Calculated properties

SnGaAgSe₄ (I4̄) | derived from AMSET without the carriers' screening of phonons (r2SCAN's bands fitted to HSE06's, with spin-orbit coupling), and from the phonons' Boltzmann equation (r2SCAN) | figure of merit zT at 600 K and optimal hole doping, with κ_l scaled from its 300 K value 0.417
BaSbSe2F (P-1) | derived from AMSET without the carriers' screening of phonons (r2SCAN's bands fitted to HSE06's, with spin-orbit coupling), and from the phonons' Boltzmann equation (r2SCAN+rVV10) | figure of merit zT at 600 K and optimal hole doping, with κ_l scaled from its 300 K value 0.245